Calculated properties

r²SCAN gives Ti$_{35}$VBeGe$_{35}$ (P1, triclinic) a volume of the unit cell of 1138 Å³, a number of atoms in the cell of 72 and a volume per atom of 15.81 Å³.

r²SCAN+rVV10 gives La$_{4}$BiSbTe$_{2}$ (P2/m, monoclinic) a unit cell volume of 277.5 Å³ and a number of atoms in the cell of 8.